PET-MAD-S 1.6 (machine-learned potential) gives rhombohedral TlPF6 in R-3m a unit-cell volume (hexagonal axes) of 354.8 Å³ and a number of atoms in the cell of 24. PET-OMat-S+D3(BJ) (machine-learned potential) gives cubic InGa3N4 in P-43m a unit cell volume of 99.99 Å³ and a number of formula units Z of 1. r²SCAN predicts that rhombohedral InCrO2 in R-3m has a unit cell volume (hexagonal axes) of 152.1 Å³ and a number of atoms in the cell of 12. PBEsol predicts that TiSn2O6 in P312 has a cell volume (9 atoms) of 102.5 Å³. r²SCAN predicts that monoclinic Ti2GeWN6 in Pc has a unit cell volume of 981.6 Å³, a number of atoms in the cell of 80 and a volume per atom of 12.27 Å³. r²SCAN gives monoclinic LaSc2In3Te6 in Cm a volume of the conventional unit cell (24 atoms) of 806.5 Å³. r²SCAN+D3(BJ) gives trigonal LaHgO6I in P312 a unit cell volume of 133.5 Å³, a number of formula units Z of 1 and a volume per atom of 14.83 Å³. PBEsol predicts that ScInN2 in Imma has a unit cell volume of 380.1 Å³ and a number of formula units Z of 8. MACE-MPA-0 (machine-learned potential) gives tetragonal CaOsFeP2 in I-4m2 a volume of the unit cell of 156.2 Å³ and a number of atoms in the cell of 10. PBEsol predicts that orthorhombic CuSn4 in Ccce has a unit-cell volume (20 atoms) of 465.8 Å³. r²SCAN predicts that orthorhombic Cu2MnFeS4 in Pmn21 has a cell volume V (Z = 2) of 298.6 Å³. r²SCAN gives HfN in P63/mmc a cell volume of 93.04 Å³ and a number of formula units Z of 4.